Computed values

PET-MAD-S 1.6 (machine-learned potential) run on CaYIr2Ga in Imm2 finished: lowest Γ-point phonon frequency excluding acoustic modes (imaginary reported as negative) = 84.69 cm⁻¹
OFR2 run on tetragonal Rh-Cu-Zn compound RhCu2Zn4 in I4/mmm, fixed RhPt2Zn4 cell finished: density of states within about 0.2 eV of the Fermi energy = 0.323 states/eV per atom
HSE06 run on zircon-type ScVO4, P = 6 GPa finished: lowest Γ-point phonon frequency excluding acoustic modes (imaginary reported as negative) = 88.27 cm⁻¹
r²SCAN+U run on cubic Mg3NiO4 (magnesium nickel oxide) in Pm-3m, T = 600 K finished: phonon frequency below which 50% of the heat is carried = 89 cm⁻¹, phonon frequency below which 90% of the heat is carried = 346 cm⁻¹